First-principles data

[DFT-r2SCAN] triclinic Bi12Ta3ReO28 (No. 1): conventional cell volume (44 atoms) = 656.9 Å³, volume per atom = 14.93 Å³
[AM05] monoclinic ScGe (No. 11): unit cell volume = 74.66 Å³, number of formula units Z = 2
[PET-MAD-S 1.6 (machine-learned potential)] Li2Ca2Mg2O5 (P-3m1): volume of the unit cell (11 atoms) = 115.8 Å³
[DFT-PBEsol] hexagonal CrP (No. 194): unit cell volume (4 atoms) = 47.50 Å³
[PET-OMAD-S (machine-learned potential)] monoclinic HgZn2CdTe4 (No. 6): volume of the unit cell (8 atoms) = 248.2 Å³
[DFT-r2SCAN] hexagonal Au5In (No. 189): cell volume (6 atoms) = 108.3 Å³
[PET-MAD-S 1.6 (machine-learned potential)] Ti4GaC2Se (P-6m2): cell volume (8 atoms) = 108.5 Å³
[DFT-r2SCAN] Y4GeSiC (Cmcm): cell volume = 663.9 Å³, number of atoms in the cell = 28, volume per atom = 23.71 Å³
[DFT-PBEsol] tetragonal BeAg2Cl4 (No. 121): unit cell volume (14 atoms) = 346.0 Å³, volume per atom = 24.71 Å³
[DFT-r2SCAN] monoclinic Cu2AuZn2 (No. 12): unit cell volume (10 atoms) = 135.7 Å³
[r2SCAN+rVV10] Cd2Br5(CN) (Cm): unit cell volume (Z = 2) = 619.7 Å³, volume per atom = 34.43 Å³
[optB86b-vdW] otavite (CdCO3) (R-3c): conventional cell volume (hexagonal axes) = 346.8 Å³, number of atoms in the cell = 30
[DFT-PBE] cubic perovskite KZnF3 (No. 221): volume of the conventional unit cell = 70.32 Å³, number of atoms in the cell = 5
[SevenNet-0 (machine-learned potential)] LaPtGe2 (Cmcm): conventional cell volume = 344.7 Å³, number of atoms in the cell = 16
[DFT (LDA)] tetragonal TaIr3Al2 (No. 123): volume of the conventional unit cell (6 atoms) = 82.83 Å³
[DFT-r2SCAN] tetragonal SrPd2As2 (No. 123): unit cell volume (Z = 1) = 101.2 Å³
[TM] tetragonal TiRuSi (No. 107): unit cell volume (6 atoms) = 82.43 Å³
[DFT-r2SCAN] trigonal KMg2ScS4 (No. 164): cell volume (Z = 1) = 183.3 Å³
[DFT-PBEsol] double perovskite Ba2InTaO6: cell volume V = 565.7 Å³, number of formula units Z = 4
[DFT-r2SCAN] cubic ScNi4In (No. 216): cell volume V = 319.2 Å³, number of formula units Z = 4
[DFT-PBE] delafossite AgLuO2: unit cell volume (hexagonal axes) = 192.6 Å³, number of formula units Z = 3, volume per atom = 16.05 Å³
[PET-OMat-S (machine-learned potential)] trigonal GeSi4C4Sn (No. 156): unit cell volume = 133.5 Å³, number of formula units Z = 1
[DFT (LDA)] rhombohedral ZnSe (No. 160): cell volume (hexagonal axes) = 519.9 Å³, number of formula units Z = 12
[DFT-r2SCAN] tetragonal Tl2GeS (No. 122): unit cell volume = 485.7 Å³, number of atoms in the cell = 16
[r2SCAN+D3(BJ)] Na (Im-3m): volume of the conventional unit cell = 69.46 Å³, number of atoms in the cell = 2
[DFT-r2SCAN] KLiCu2Br4 (I222): cell volume V (16 atoms) = 445.5 Å³
[DFT-PBE] cubic perovskite PbTiO3: unit cell volume (Z = 1) = 62.51 Å³, volume per atom = 12.50 Å³
[r2SCAN+rVV10] tetragonal KCd2Sb2 (No. 129): unit-cell volume = 297.9 Å³, number of atoms in the cell = 10
[DFT-r2SCAN] BaPaW2N6 (P4/mmm): unit cell volume = 152.7 Å³, number of atoms in the cell = 10, volume per atom = 15.27 Å³
[r2SCAN+rVV10] cubic HgGa2F6 (No. 227): cell volume V (72 atoms) = 1030 Å³
[DFT-r2SCAN] orthorhombic Mg10Zn5RuF32 (No. 47): volume of the conventional unit cell = 537.1 Å³, number of atoms in the cell = 48, volume per atom = 11.19 Å³
[DFT-r2SCAN] trigonal ordered Ga0.5Al0.5P (No. 156): unit cell volume = 162.9 Å³, number of atoms in the cell = 8